Calculations on monoclinic W$_2$Co$_3$Rh$_3$ (Pm) with r²SCAN yield a shear modulus of 129 GPa, an elastic modulus of 333 GPa, a Poisson ratio (ν) of 0.29, a ρ$_{calc}$ of 13.6 g/cc, a bulk modulus of elasticity of 265 GPa and a universal anisotropy index A^U of 0.19.
Calculations on $\mathrm{H_{i}}$ in orthorhombic Na$_4$AgF$_5$ (Immm) with r2SCAN with HSE06 band edges yield a (−/+) level relative to the valence band maximum of 2.27 eV and a (−/+) level's depth below the conduction band minimum of 1.41 eV.
Calculations on tetragonal Sc$_5$ZrCo$_4$ (P4/mmm) with r²SCAN yield a net magnetic moment μ of 0.00 μ_B/atom.
Calculations on tetragonal Ag$_2$NiVS$_4$ (P$\bar{4}$2m) with r²SCAN yield a net magnetic moment μ of 0.00 μ_B/atom.
Calculations on monoclinic CsPbVS$_4$ (P2$_1$/m) with r2SCAN+rVV10 (remark: has imaginary modes) yield a most imaginary phonon frequency of -35 cm^-1, a high-frequency edge of the phonon DOS of 517 cm^-1 and a highest LO phonon frequency at Γ of 517 cm^-1.
With PET-OMat-S (machine-learned potential), we obtain for Te substituting for S (next to 2 S) in KTlS3 (Cc) (1 in 18) an energy of substitution of -0.02 eV.
With r²SCAN, we obtain for tetragonal Pt$_5$Ag$_2$Zn (I4/mmm) a bulk elastic modulus of 196 GPa.
With r2SCAN+rVV10, we obtain for amorphous Ge$_8$As$_{39}$Te$_{53}$ (remark: a learned potential made the glass; this method failed its lab check; its conductivities tend to be low) an Allen-Feldman thermal conductivity at 100 K of 0.125 W/(m K), an Allen-Feldman thermal conductivity at 150 K of 0.130 W/(m K), an Allen-Feldman thermal conductivity at 200 K of 0.132 W/(m K), an Allen-Feldman thermal conductivity at 250 K of 0.133 W/(m K), an Allen-Feldman thermal conductivity at 400 K of 0.134 W/(m K) and an Allen-Feldman thermal conductivity at 500 K of 0.134 W/(m K).